DFT results

[r2SCAN+rVV10] C28H38Cl2Cu2N2P2PtS2 (space group P-1): cell volume V (77 atoms) = 819.3 Å³
[r2SCAN meta-GGA] Sc4V6C9 (space group C2/m): unit cell volume (38 atoms) = 403.6 Å³
[r2SCAN+rVV10] Tb2OBr3 (space group C2/m): unit cell volume (24 atoms) = 604.3 Å³
[r2SCAN meta-GGA] purple plague (AuAl2) (space group Fm-3m): conventional cell volume (12 atoms) = 217.1 Å³
[r2SCAN meta-GGA] NbCrGe (space group P-62m): cell volume V = 139.8 Å³, number of formula units Z = 3, volume per atom = 15.53 Å³
[r2SCAN+rVV10] La3MgSb5 (space group P6_3/mcm): unit cell volume (18 atoms) = 508.5 Å³
[DFT (PBE)] AlAs (aluminum arsenide): unit cell volume = 188.5 Å³, number of formula units Z = 4, volume per atom = 23.57 Å³
[r2SCAN meta-GGA] Pr3Al5O12 garnet: unit-cell volume (160 atoms) = 1869 Å³, volume per atom = 11.68 Å³